At the r2SCAN with HSE06 band edges level, a missing niobium atom in stibiocolumbite (NbO4Sb) (remark: further charges may be stable) shows an unpaired-spin count for q = +3 of 0.00, an unpaired-spin count for q = -1 of 2, an unpaired-spin count for q = -3 of 0.00 and an unpaired-spin count for q = -5 of 0.00.
According to r2SCAN meta-GGA, an isolated Te solute atom in orthorhombic NiSiTi (remark: it replaces Si; with a chemical potential of -1.8 eV for the replaced atom) has a solution enthalpy referenced to the pure solute element of -0.05 eV.
At the MACE-MPA-0 (machine-learned potential) level, Sc3AuO6 (P-1) shows a bulk modulus B of 136 GPa.
At the r2SCAN shifted to the HSE06 gap level, Ca3Y3AgS8 (R-3m) shows a refractive index extrapolated to infinite wavelength of 2.35, an electronic part of the relative permittivity (εel) of 5.51, a refractive index n (λ = 589 nm) of 2.48, a zero-frequency electronic birefringence Δn(0) of 0.053, a Δn at 589 nm of 0.064 and a photon energy at which the direct absorption coefficient reaches 1 μm⁻¹ of 2.81 eV.
At the r2SCAN+U level, FeO13Te6 (P-1, #2) shows a 11 component of the elastic stiffness tensor in Voigt notation of 75.5 GPa, a 12 component of the elastic stiffness tensor in Voigt notation of 33.4 GPa, a 13 component of the elastic stiffness tensor in Voigt notation of 29.4 GPa, a 22 component of the elastic stiffness tensor in Voigt notation of 81.9 GPa, a 23 component of the elastic stiffness tensor in Voigt notation of 23.3 GPa and a 33 component of the elastic stiffness tensor in Voigt notation of 86.2 GPa.
According to r2SCAN+rVV10 shifted to the HSE06 gap, ordered Cs1.5Rb0.5AgP (Pm, #6) has a refractive index extrapolated to infinite wavelength of 2.54, an electronic part of the relative permittivity (εel) of 6.45, a refractive index n (λ = 589 nm) of 3.12, a zero-frequency electronic birefringence Δn(0) of 0.317, a Δn at 589 nm of 0.870 and a photon energy at which the direct absorption coefficient reaches 1 μm⁻¹ of 1.84 eV.
At the r2SCAN meta-GGA level, the calcium phosphide CaP7 (P21/c, #14) shows an average partial charge on calcium by Bader partitioning of 1.49 e and an average partial charge on phosphorus by Bader partitioning of -0.21 e.
At the r2SCANh level, the lead titanium oxide PbTi2O6 (C2/m, #12) shows an ε(0) of 31.3.
According to r2SCAN meta-GGA, the Rh-Pt-Ga compound Rh5Pt4Ga4 (I4/m, #87) has a mean Rh Bader volume of 15.1 Å^3, a mean Pt Bader volume of 17.4 Å^3 and a mean Ga Bader volume of 10.2 Å^3.
According to DFT (PBEsol), the (010) surface of hafnium zirconium niobium nitride HfZr3NbN5 (Imm2, #44) (slab thickness = 4.5 Å) has a work function Φ of 2.87 eV.
At the r2SCAN meta-GGA level, ScNi4Al8 (I4/mmm) shows a real part of the relative permittivity at 633 nm of 0.36 and an imaginary relative permittivity (2nk) at 633 nm of 17.
At the r2SCAN meta-GGA level, Y5Si3H (P63/mcm) shows a 11 component of the elastic stiffness tensor in Voigt notation of 179 GPa, a 12 component of the elastic stiffness tensor in Voigt notation of 51.7 GPa, a 13 component of the elastic stiffness tensor in Voigt notation of 35.6 GPa, a 33 component of the elastic stiffness tensor in Voigt notation of 134 GPa and a 44 component of the elastic stiffness tensor in Voigt notation of 59.6 GPa.
At the MACE-MPA-0 (machine-learned potential) level, ordered NaAl0.25Ga0.75O2 (P1, #1) shows a lowest zone-center optical phonon frequency (negative if imaginary) of 106.5 cm^-1.
At the r2SCAN with HSE06 band edges level, antisite sodium on the silver sublattice in sodium silver fluoride Na4AgF5 (Immm, #71) (in the growth regime where the defect forms most readily) (remark: Its formation energy is below zero at every Fermi level, so either the crystal takes up this defect in bulk, or a competing phase that would limit it isn't listed) shows a ΔHf (EF = E_VBM + Eg/2) of -0.15 eV.
At the r2SCAN meta-GGA level, the Y-Ru-Zn compound Y2RuZn16 (R3m, #160) (remark: metallic, and in good metals electrons carry most of the heat) shows a Pugh's ratio B/G of 1.92, a longitudinal wave velocity of 4.72 km s⁻¹, a transverse sound velocity of 2.62 km s⁻¹, an average acoustic velocity of 2.91 km s⁻¹, a θD of 348 K and a glass limit of κ_lat of 0.89 W/m·K.
At the r2SCAN+rVV10 level, the cesium thallium zinc chloride CsTl2Zn2Cl7 (R32, #155) shows a convex hull distance ΔE_hull of 83 meV per atom, a cohesive energy Ec of 2.98 eV/atom, a crystallographic density Dx of 3.78 g/cc and a formation energy with SOC of -1.445 eV/atom.